Computed values

Formula & Space group & System & Method & E$_{vac}$ − E$_F$ [eV] \\
\hline
(110)-oriented MoMnC surface & P4/mmm, #123 & - & r2SCAN & 4.51 \\
(111)-oriented ScCrC$_2$ surface & Pmmn, #59 & - & r2SCAN & 2.73 \\
(010)-oriented Ti$_5$Sb surface & Cmmm, #65 & thickness t = 13.0 Å & HSE06 & 4.23 \\
(101)-oriented HfAs$_2$ surface & Pnma, #62 & - & r2SCAN & 4.13 \\
Ca2RhF8 & C2/m & (001) surface, 12.7 Å film & PBEsol & 6.13 \\
RhP3 & Im-3 & (100) surface, ending in P over Rh & r2SCAN & 4.96 \\
(110)-oriented Hf$_4$C$_3$N surface & P4/mmm, #123 & thickness t = 11.4 Å & r2SCAN & 3.36 \\
(001)-oriented ScRhGa$_2$ surface & Cmcm, #63 & terminated by Ga over ScRh & r2SCAN & 4.41 \\
Ti4NbGe3 & P-31m & (2-1-12) surface & r2SCAN & 4.04 \\
(100)-oriented Ti$_3$Pt$_3$Ge$_2$Si surface & Imm2, #44 & thickness t = 6.2 Å & HSE06 & 4.26 \\
(110)-oriented LiY$_2$Au$_6$ surface & I4/mmm, #139 & - & r2SCAN & 3.87 \\
(100)-oriented Sc$_2$NiIn$_2$Sn$_4$ surface & Cmmm, #65 & thickness t = 4.2 Å & r2SCAN & 4.28 \\